DFT results

compound, symmetry, theory, result
Ti4FeRu3, Pmmm, r2SCAN, hull distance 11 meV atom⁻¹; atomization energy per atom 5.96 eV atom⁻¹; electronic DOS g(EF) 0.25 per eV per atom; bare Sommerfeld coefficient 4.72 mJ/(mol K²); calculated density 8.11 g/cm³
Ca4Cu2Ag5, "P2/m, monoclinic", r2SCAN, hull distance 58 meV atom⁻¹; atomization energy per atom 2.97 eV atom⁻¹; electronic DOS g(EF) 0.34 per eV per atom; bare Sommerfeld coefficient 8.7 mJ/(mol K²); calculated density 5.52 g/cm³
Cu3O2(AsF6), "C2/m, monoclinic", r²SCAN+rVV10, hull distance 166 meV atom⁻¹; atomization energy per atom 3.77 eV atom⁻¹; electronic DOS g(EF) 0.24 per eV per atom; bare Sommerfeld coefficient 6.7 mJ/(mol K²); calculated density 4.17 g/cm³
L12 CoNi3, "Pm-3m, cubic", r2SCAN, hull distance 29 meV atom⁻¹; atomization energy per atom 4.66 eV atom⁻¹; electronic DOS g(EF) 1.27 per eV per atom; bare Sommerfeld coefficient 11.96 mJ/(mol K²); calculated density 9.16 g/cm³
Y2PtAl, "P2_1/m, monoclinic", r2SCAN, hull distance 57 meV atom⁻¹; atomization energy per atom 5.28 eV atom⁻¹; electronic DOS g(EF) 0.66 per eV per atom; bare Sommerfeld coefficient 6.20 mJ/(mol K²); calculated density 7.08 g/cm³; E_form (SOC) -0.899 eV atom⁻¹
BaCu8Zn4, "I4/mmm, tetragonal", r2SCAN, hull distance 108 meV atom⁻¹; atomization energy per atom 3.01 eV atom⁻¹; electronic DOS g(EF) 0.45 per eV per atom; bare Sommerfeld coefficient 13.9 mJ/(mol K²); calculated density 7.75 g/cm³
TlSnAsTe3, "P2_1/m, monoclinic", r²SCAN+rVV10, hull distance 58 meV atom⁻¹; atomization energy per atom 2.88 eV atom⁻¹; electronic DOS g(EF) 0.12 per eV per atom; bare Sommerfeld coefficient 1.68 mJ/(mol K²); calculated density 6.50 g/cm³; E_form (SOC) -0.129 eV atom⁻¹
V6WMo, "Amm2, orthorhombic", r2SCAN, hull distance 8 meV atom⁻¹; atomization energy per atom 5.26 eV atom⁻¹; electronic DOS g(EF) 1.10 per eV per atom; bare Sommerfeld coefficient 20.64 mJ/(mol K²); calculated density 8.73 g/cm³; E_form (SOC) -0.058 eV atom⁻¹
HfNbCAs, P63mc, r2SCAN, hull distance 0.0 meV atom⁻¹; atomization energy per atom 6.77 eV atom⁻¹; electronic DOS g(EF) 0.16 per eV per atom; bare Sommerfeld coefficient 1.52 mJ/(mol K²); calculated density 9.92 g/cm³; E_form (SOC) -0.953 eV atom⁻¹
Rb2U3NpO12, R-3m, r2SCAN, hull distance 60 meV atom⁻¹; atomization energy per atom 6.28 eV atom⁻¹; electronic DOS g(EF) 0.62 per eV per atom; bare Sommerfeld coefficient 26.5 mJ/(mol K²); calculated density 6.33 g/cm³; E_form (SOC) -3.200 eV atom⁻¹
Ta3Mo3N4, "P4mm, tetragonal", r2SCAN, hull distance 62 meV atom⁻¹; atomization energy per atom 6.85 eV atom⁻¹; electronic DOS g(EF) 0.30 per eV per atom; bare Sommerfeld coefficient 7.0 mJ/(mol K²); calculated density 12.72 g/cm³; E_form (SOC) -0.857 eV atom⁻¹
LaY2SnC, "P4/mmm, tetragonal", r2SCAN, hull distance 43 meV atom⁻¹; atomization energy per atom 5.29 eV atom⁻¹; electronic DOS g(EF) 0.46 per eV per atom; bare Sommerfeld coefficient 5.45 mJ/(mol K²); calculated density 5.89 g/cm³; E_form (SOC) -0.684 eV atom⁻¹
LaAu2Bi, Fm-3m, r²SCAN+rVV10, hull distance 91 meV atom⁻¹; atomization energy per atom 4.31 eV atom⁻¹; electronic DOS g(EF) 0.36 per eV per atom; bare Sommerfeld coefficient 3.44 mJ/(mol K²); calculated density 12.65 g/cm³; E_form (SOC) -0.681 eV atom⁻¹
Mg5PdAu2, "Pbam, orthorhombic", r2SCAN, hull distance 33 meV atom⁻¹; atomization energy per atom 2.97 eV atom⁻¹; electronic DOS g(EF) 0.34 per eV per atom; bare Sommerfeld coefficient 6.32 mJ/(mol K²); calculated density 7.23 g/cm³; E_form (SOC) -0.537 eV atom⁻¹
CuZn3, "P6_3/mmc, hexagonal", r2SCAN, hull distance 0.0 meV atom⁻¹; atomization energy per atom 2.17 eV atom⁻¹; electronic DOS g(EF) 0.20 per eV per atom; bare Sommerfeld coefficient 1.88 mJ/(mol K²); calculated density 8.22 g/cm³
YPd3Au9, "C2/m, monoclinic", r2SCAN, hull distance 52 meV atom⁻¹; atomization energy per atom 3.90 eV atom⁻¹; electronic DOS g(EF) 0.31 per eV per atom; bare Sommerfeld coefficient 9.6 mJ/(mol K²); calculated density 15.15 g/cm³; E_form (SOC) -0.272 eV atom⁻¹